Calculated properties

C on N's site next to Ti on Al's site in wurtzite AlN (space group P63mc) was studied in DFT-HSE06 (remark: C_N–Ti_Al(+4) may not be converged; shallow levels aren't counted), where its maximum stable charge equals 4 e. Within DFT-HSE06, the Al_Hf–Nb_Hf pair in monoclinic HfO2 (remark: shallow levels aren't counted) is found to have a maximum stable charge of 1 e and a minimum stable defect charge q of -2 e.